First-principles data

| Compound | Symmetry | Case | Functional | Remark | Result |
|---|---|---|---|---|---|
| CdZnSe2 | P3m1 | - | r²SCAN with spin–orbit coupling | - | undoped Seebeck coefficient (a, 600 K) -706 μV/K; undoped Seebeck coefficient (a, 900 K) -479 μV/K; undoped Seebeck coefficient (c, 600 K) -899 μV/K; undoped Seebeck coefficient (c, 900 K) -604 μV/K |
| Mn3Zn2Ge5 | Cmcm | - | r2SCAN meta-GGA | the magnetic order is undecided | largest atomic moment 3.76 μB; magnetisation 0.00 T; size of the spin polarisation at Fermi level 0.00 %; lead of parallel spins over the best other order -71 meV per magnetic atom |
| YZr5O12 | P1 | - | HSE06 hybrid DFT | - | calculated least direct gap 2.25 eV |
| Tc8NiPd | Amm2 | - | r2SCAN meta-GGA | - | energy of formation -0.05 eV/atom |
| K4IClBr2 | I-4 | - | DFT (PBEsol) | - | mean electron mass 0.48 m_e |
| pyrochlore Sn2Ta2O7 | - | - | r²SCAN with spin–orbit coupling | The undoped crystal's own electrons and holes change the coefficient by 10 μV/K or more up to 10¹⁸ per cm³ at 900 K, and the second set's often at heavier doping and lower temperature too. Those values hang on the gap, and on giving electrons and holes the same relaxation time. r2SCAN usually makes a gap too narrow. HSE06 gives these bands a gap of 2.27 eV; The holes are so heavy that they may hop rather than move in bands, which the calculation assumes | undoped Seebeck coefficient (900 K) -655 μV/K |
| RbMn2S4 | P2/m | - | r²SCAN+DMFT at 600 K with a fixed double counting, paramagnetic, with an assumed rate for phonons | - | resistivity at 600 K by DMFT 576 μΩ cm |
| Sc2InN3 | Immm | under biaxial strain of +1.6% in the (010) plane | r2SCAN meta-GGA | - | lowest optical phonon at the zone centre (negative if imaginary) 127.7 cm⁻¹; mean lattice thermal conductivity at 300 K 12.61 W/(m K); mean lattice thermal conductivity at 300 K with a single isotope of each element 12.62 W/(m K) |